Calculated properties

- GeC3 (P-4m2): rev-vdW-DF2 unit-cell volume (4 atoms) 35.00 Å³, volume per atom 8.749 Å³
- WTiSi4 (C2/m): PET-MAD-S 1.6 (machine-learned potential) cell volume V 162.9 Å³, number of formula units Z 2
- KPH2 (Imm2): PBEsol volume of the conventional unit cell (Z = 2) 156.0 Å³
- Ag (Fm-3m): WC conventional cell volume 67.01 Å³, number of atoms in the cell 4, volume per atom 16.75 Å³
- Zr2GeN4 (Fd-3m): r2SCAN volume of the unit cell (56 atoms) 697.2 Å³, volume per atom 12.45 Å³
- MnSb2O6 (P-31m): PBE volume of the unit cell (Z = 1) 113.3 Å³
- ordered Cd0.5Mg0.5S0.5Te0.5 (Pmm2): PBEsol unit cell volume 113.1 Å³, number of atoms in the cell 4
- Nb2SeC (Imm2): SevenNet-0 (machine-learned potential) (remark: doubtful: it relaxed to a cell whose proportions differ from the given one's by over 8%) volume of the unit cell 121.3 Å³, number of atoms in the cell 8
- La2Y3Si4 (P21/c): r2SCAN unit cell volume (18 atoms) 450.5 Å³
- TlBiTe2 (R-3m): r2SCAN+rVV10 volume of the conventional unit cell (hexagonal axes, 12 atoms) 418.1 Å³, volume per atom 34.84 Å³
- ordered Si0.5Ge0.5BiTe3 (P31m): MACE-MPA-0+D3(BJ) (machine-learned potential) unit cell volume 320.7 Å³, number of atoms in the cell 10
- Hg2SnGeP4 (I-4): r2SCAN cell volume 382.3 Å³, number of formula units Z 2
- half-Heusler HfPtGe (F-43m): PET-MAD-S 1.6 (machine-learned potential) unit cell volume 229.4 Å³, number of atoms in the cell 12, volume per atom 19.12 Å³
- fcc calcium: PET-OMAD-S (machine-learned potential) cell volume 162.0 Å³, number of atoms in the cell 4
- Ti3FeB5 (P-3m1): r2SCAN volume of the conventional unit cell 172.6 Å³, number of atoms in the cell 18
- paramontroseite VO2 (Pnma): PBEsol conventional cell volume 125.0 Å³, number of formula units Z 4, volume per atom 10.42 Å³